Computed values

When C15 Ir2La is calculated with r²SCAN, the Tc with μ* = 0.10 is 0.00 K and the Tc with μ* = 0.16 is 0.00 K. We ran r²SCAN on Cu5Cr [Cmmm, no. 65] (remark: not the ground state) and found that its electronic density of states near the Fermi level (within about 0.2 eV) is 0.402 states/eV per atom, its spin polarisation in the vicinity of the Fermi level is -4.94 % and its largest on-site spin moment is 3.543 μB. We ran HSE on Cu 2p3/2 in orthorhombic ZnCu2SiSe4 and found that its core-level-to-VBM binding energy difference is 929.75 eV. When VAgCaO4 [Pnma, no. 62] is calculated with r²SCAN, the main Raman peak position is 861 cm^-1, the area percentage of the strongest Raman peak is 46, the scattering efficiency of the strongest Raman line is 720 ×10⁻⁹ per cm per sr, the spectrally integrated Raman efficiency (all bands) is 1600 ×10⁻⁹ per cm per sr and the mean optical dielectric constant is 4.09. When Pt3NiLa2Sb4 [P-4m2, no. 115] is calculated with HSE, the calculated band gap is 0.00 eV. When AgScMg2 [I4/mmm, no. 139] is calculated with PET-OMat-S (machine-learned potential), the elastic modulus C44 is 33.83 GPa, the VRH Poisson's ratio is 0.316, the aggregate compressional wave velocity VP is 4.516 km/s, the polycrystalline transverse sound velocity is 2.344 km/s and the Debye temperature (elastic) is 283.2 K. When Na2Zr4As3O24P3 [R32, no. 155] is calculated with r²SCAN, the n(Zr 4d) per atom summed over filled states is 1.7, the zirconium 4d band centre (filled states only, valence band top at zero) is -3.67 eV, the n(As 4s) per atom summed over filled states is 0.5, the arsenic 4s band centre (filled states only, valence band top at zero) is -8.46 eV, the n(As 4p) per atom summed over filled states is 1.1 and the arsenic 4p band centre (filled states only, valence band top at zero) is -4.74 eV. We ran r2SCAN+rVV10 on SmCsS2 [R-3m, no. 166] (at T = 300 K) and found that its cubic-to-harmonic force ratio in percent at classical thermal displacements is 21, its 100 × τ_4ph⁻¹/τ_total⁻¹ for heat-carrying modes is 12 and its percent of lattice heat conduction due to interband phonon tunneling is 2. We ran SOGGA on the TiCaF6(001) surface [Fm-3m, no. 225] (8.2-Å-thick slab) and found that its surface EA is 4.49 eV. When orthorhombic potassium triselenide (100) contacted by cubic iridium(110), fit 2 is calculated with r2SCAN+rVV10 with HSE06 band edges (remark: this method failed a lab check: a barrier's change between two metals on one substrate), the Ec − EF at the interface is 0.955 eV and the EF − Ev at the interface is 0.528 eV. We ran r²SCAN on FeMn3P4 [Pm, no. 6] and found that its electric field gradient (EFG) Vzz at iron nuclei is -5.11 ×10²¹ V/m² and its Fe-site field-gradient asymmetry parameter is 0.82. When Ce2UNpN4 [P2/m] is calculated with r²SCAN, the Fermi-level density of states g(EF) in the presence of SOC is 0.86 per eV per atom. We ran r²SCAN on AgCa2SbS4 [Fmm2, no. 42] and found that its electric field gradient (EFG) Vzz at antimony nuclei is -18.2 ×10²¹ V/m², its Sb-site field-gradient asymmetry parameter is 0.60, its magnitude of CQ(Sb) is 239 MHz and its highest ν_NQR(Sb) is 67.5 MHz. When RhCo2Zr3 [P4/mmm, no. 123] is calculated with r²SCAN, the average Bader charge of Zr is 1.42 e, the average Bader charge of Co is -1.31 e and the average Bader charge of Rh is -1.63 e. When Rh5W [P-62m, no. 189] is calculated with PET-OMAD-S (machine-learned potential) (remark: without LO-TO splitting), the ω_max(Γ) is 237 cm^-1. We ran HSE on Bi2In4Ba [P4_2/mnm, no. 136] and found that its calculated band gap is 0.00 eV.